At the DFT-PBEsol level, LaSr2Ba (space group P4/mmm) shows a conventional cell volume of 193.0 Å³, a number of formula units Z of 1 and a volume per atom of 48.25 Å³.
At the PET-OMAD-S (machine-learned potential) level, ScHf2Ir3 (space group P4/mmm) shows a conventional cell volume of 101.0 Å³ and a number of atoms in the cell of 6.
According to PET-OMat-S (machine-learned potential), TiRhCoAl (space group Pmmm) has a conventional cell volume of 53.91 Å³, a number of formula units Z of 1 and a volume per atom of 13.48 Å³.
At the PET-OMat-S (machine-learned potential) level, Ti5Pt6W (space group Cmmm) shows a conventional cell volume of 372.5 Å³ and a number of atoms in the cell of 24.
At the DFT-PBEsol level, Pd2PtFe (space group Fm-3m) shows a conventional cell volume (16 atoms) of 230.4 Å³.
At the DFT (r2SCAN) level, ZnRu6Si (space group P4/mmm) shows a conventional cell volume (8 atoms) of 106.7 Å³.
According to DFT-PBEsol, Ge2Si5 (space group C2/m) has a conventional cell volume (Z = 4) of 580.8 Å³.
According to BEEF-vdW, Sn4NiAu (space group I-4m2) has a conventional cell volume (12 atoms) of 288.2 Å³ and a volume per atom of 24.02 Å³.